Calculated properties

InGaB2N3Sb (space group Cm); HSE; unit-cell volume: 265.7 Å³; number of atoms in the cell: 16; volume per atom: 16.60 Å³
monoclinic Ag₃In₄Sb (space group Pm); GGA-PBEsol; unit-cell volume (8 atoms): 183.4 Å³
FeB-type HfSi (space group Pnma); GGA-PBEsol; unit-cell volume: 133.4 Å³; number of atoms in the cell: 8; volume per atom: 16.68 Å³
bcc Nb; PBEsol+SOC; unit-cell volume (2 atoms): 35.52 Å³
orthorhombic CaRu₂Se₅ (space group Pmn2₁); r²SCAN; unit-cell volume: 325.1 Å³; number of atoms in the cell: 16; volume per atom: 20.32 Å³
monoclinic YIn₂Cu₃O₆ (space group C2/m); MACE-MPA-0 (machine-learned potential); unit-cell volume: 358.8 Å³; number of formula units Z: 2
tetragonal RbIr₂As₂ (space group I4/mmm); r²SCAN; unit-cell volume (Z = 2): 227.5 Å³
tetragonal RuCu₂O₅ (space group I4mm); r2SCAN+D3(BJ); unit-cell volume: 256.0 Å³; number of atoms in the cell: 16